Crystal, Space group, Functional, Result
orthorhombic Ga3Sc6CdMg2, "Cmmm, orthorhombic", PET-OMat-S (machine-learned potential), cell volume V 497.8 Å³; number of atoms in the cell 24; volume per atom 20.74 Å³
Cu12Sb4S13, I-43m, DFT-r2SCAN, cell volume V (Z = 2) 1094 Å³; volume per atom 18.87 Å³
hexagonal W2VN3, "P-62c, hexagonal", DFT (LDA), cell volume V 111.7 Å³; number of atoms in the cell 12
trigonal HgCdTe2, "P3m1, trigonal", PET-MAD-S 1.6 (machine-learned potential), cell volume V 141.7 Å³; number of atoms in the cell 4
tetragonal tantalum phosphide, "I41md, tetragonal", PET-MAD-S 1.6 (machine-learned potential), cell volume V 125.4 Å³; number of atoms in the cell 8
orthorhombic Cd5Mg3La2, "Amm2, orthorhombic", vdW-DF-C09, cell volume V (20 atoms) 502.0 Å³
monoclinic PtPd2C2, "C2, monoclinic", DFT-PBEsol, cell volume V (20 atoms) 244.1 Å³
rhombohedral YScO3, "R-3, rhombohedral", DFT-r2SCAN, cell volume V (hexagonal axes) 391.1 Å³; number of atoms in the cell 30